Computed values

Calculations on tetragonal Hf4IrAg in No. 123 with DFT-r2SCAN yield a plasma frequency ωp of 3.48 eV, an rms Fermi velocity ⟨v_F²⟩^(1/2) of 4.09 ×10⁵ m/s, a bulk resistivity × electron mean free path of 17.8 ×10⁻¹⁶ Ω m², a lowest plasma frequency ωp of 2.16 eV, a largest principal plasma frequency of 3.98 eV and a ρ × λ (best axis) of 13.6 ×10⁻¹⁶ Ω m².

With DFT-r2SCAN, we obtain for thiospinel CuV2S4 an optical absorption per unit volume of a small spherical particle in water between 400 and 700 nm of 12 μm²/μm³ and an optical absorption per unit volume of a small spherical particle in water between 700 and 1350 nm of 6.9 μm²/μm³.

Calculations on rhombohedral KSc(CO3)2 in No. 148 with DFT-HSE06 yield a theoretical band gap of 5.80 eV.

Calculations on hexagonal Ti6CuSn2 in No. 189 with DFT-r2SCAN yield a minimum Ti–Cu interatomic distance of 2.50 Å and a minimum Ti–Sn interatomic distance of 2.84 Å.

With r²SCAN+rVV10, we obtain for triclinic C11H11F3N2O3S in No. 2 a number of electrons in occupied 2p states per C atom of 2.7, a centre of gravity of the occupied C 2p states with respect to the top of the valence band of -5.02 eV, a number of electrons in occupied 1s states per H atom of 0.7, a centre of gravity of the occupied H 1s states with respect to the top of the valence band of -5.21 eV, a number of electrons in occupied 2p states per O atom of 4.6 and a centre of gravity of the occupied O 2p states with respect to the top of the valence band of -4.70 eV.

Calculations on triclinic AlPSe3S in No. 1 (at 600 K) with r²SCAN+rVV10 yield a frequency below which phonons contribute 50% of κL of 41 cm⁻¹ and a frequency below which phonons contribute 90% of κL of 123 cm⁻¹.

Calculations on Rb3Ba2NpO6 in C2/m with DFT-r2SCAN yield a formation enthalpy of -2.56 eV atom⁻¹.

Calculations on As2S2Se in R3m (on the lattice of Sb2S2Se) with GW (G0W0@r²SCAN) yield a theoretical smallest valence-to-conduction band gap at the same k-point of 0.964 eV.

Calculations on RhAl3 in P63/mmc with DFT-PBEsol yield a D(E) averaged from about 0.2 eV below to about 0.2 eV above EF of 0.213 states/eV per atom.

Calculations on a neutral Ni-on-Cd antisite (Ni_Cd) in cubic LuNi4Cd in No. 216 (24-atom cell) with BEEF-vdW yield a D(E) averaged from about 0.4 eV below to about 0.4 eV above EF of 1.098 states/eV per atom.

Calculations on monoclinic Sr10Ni5O19 in No. 12 with DFT-r2SCAN yield a bulk modulus K of 122 GPa.

With r²SCAN+rVV10 with HSE06 band edges, we obtain for O at the As position (O_As) in tetragonal Hg2GeSiAs4 in No. 82 a (+/0) charge transition level above the VBM of 0.09 eV and a (+/0) charge transition level below the CBM of 0.00 eV.

With DFT-r2SCAN, we obtain for 3R-silver aluminate (+0.8% biaxial strain in the (0001) plane) an out-of-plane strain normal to (0001) of -0.214 %.

With HSE12s, we obtain for orthorhombic YAuCuIn in No. 44 a mean atomic volume of 19.8 A^3/atom.

Calculations on tetragonal Mg5In2Sn in No. 139 with DFT-r2SCAN yield a mean atomic volume of 22.5 A^3/atom.

Calculations on In2AsP(001) covered by Ru2Si with r²SCAN with HSE06 band edges (remark: this method failed a lab check: a barrier's change between two contacts on one III–V crystal; this method failed a lab check: a barrier's change between two nitrides or other such compounds on Si or Ge) yield an n-type SBH of 0.03 eV and a p-type SBH of 0.72 eV.

With evGW0@r²SCAN, we obtain for monoclinic Bi2Sb4SeTe8 in No. 8 (+3.6% biaxial strain in the (001) plane, other dimensions held) a theoretical smallest valence-to-conduction band gap at the same k-point of 0.555 eV.

With DFT-r2SCAN, we obtain for tetragonal MgTiTa in No. 129 a modulus of the titanium nuclear quadrupole coupling e²Qq/h of 7.38 MHz, a highest NQR transition frequency for Ti of 1.58 MHz, an electric field gradient Vzz at Ta of 12.3 ×10²¹ V/m², a quadrupole asymmetry parameter for tantalum of 0.00, a modulus of the tantalum nuclear quadrupole coupling e²Qq/h of 940 MHz and a highest NQR transition frequency for Ta of 201 MHz.

With DFT (LDA), we obtain for monoclinic benzene (C6H6) an effective mass of electrons of 1.19 m_0.

Calculations on orthorhombic K2MgGe in No. 63 with DFT-r2SCAN yield a mean atomic volume of 34.8 A^3/atom.

With DFT-r2SCAN, we obtain for a random alloy of CoxRh1−xGa (x = 0.233) in No. 221 a mean first-shell distance R for Co–Ga pairs of 2.54 Å and a mean first-shell distance R for Rh–Ga pairs of 2.59 Å.

Calculations on Zn2Mn3O8 in C2/m with r²SCAN+U yield an effective mass of electrons of 1.30 m_0.

With r²SCAN+rVV10, we obtain for a cubic HfRu(100)/tetragonal Ba2Nb5O9(001) stack, lattice match 2 a W_sep of 2.55 J m⁻², a minimum atom–atom distance between film and substrate of 2.20 Å and a contact potential difference Φ(film) − Φ(substrate) of 1.10 eV.

With r²SCAN+U, we obtain for orthorhombic KCuZrF7 in No. 63 an electric field gradient Vzz at K of 2.12 ×10²¹ V/m², a quadrupole asymmetry parameter for potassium of 0.46, a modulus of the potassium nuclear quadrupole coupling e²Qq/h of 3.09 MHz, a highest NQR transition frequency for K of 1.60 MHz, an electric field gradient Vzz at Cu of -22.2 ×10²¹ V/m² and a quadrupole asymmetry parameter for copper of 0.69.